[DFT-r2SCAN] Nb3Pd [Cmmm, No. 65], (1 1 3) surface plane: E_vac − EF = 4.3 eV
[r2SCAN+rVV10] Co2IrW [Cmcm, No. 63], (1 1 0) surface plane, film thickness 9.1 Å: E_vac − EF = 5.1 eV
[DFT-r2SCAN] GaAlO2 [R-3m], (01-12) surface, ending in O over GaAl: E_vac − EF = 4.4 eV
[r2SCAN+rVV10] Nb2PdTe6 [C2/m, No. 12], (2 0 -1) surface plane: E_vac − EF = 4.8 eV
[r2SCAN+rVV10] Mn3SbTe3 [P6_3/m, No. 176], (10-10) surface plane, terminated by Te over Sb: E_vac − EF = 4.9 eV
[DFT-r2SCAN] FeMnSiTi [F-43m, No. 216], (1 1 0) surface plane: E_vac − EF = 4.5 eV
[DFT (LDA)] Sc2Ni2In [P4/mbm], (100) surface, 7.1 Å film: E_vac − EF = 3.6 eV
[DFT-r2SCAN] enargite-type Cu3PSe4, (1 0 0) surface plane, terminated by CuPSe2 over Cu2Se2: E_vac − EF = 5.5 eV
[DFT-r2SCAN] Ag2Ca3Zn [P4/mmm, No. 123], (0 0 1) surface plane, terminated by Ca over Ag, Ca and Zn: E_vac − EF = 3.1 eV
[DFT-r2SCAN] Co3Ge2 [R-3m, No. 166], (01-12) surface plane: E_vac − EF = 4.6 eV
[DFT-r2SCAN] AuBaSn [P-6m2, No. 187], (11-20) surface plane, film thickness 7.3 Å: E_vac − EF = 3.4 eV
[r2SCAN+rVV10] GePdTe4 [P2/m, No. 10], (1 1 1) surface plane: E_vac − EF = 5.0 eV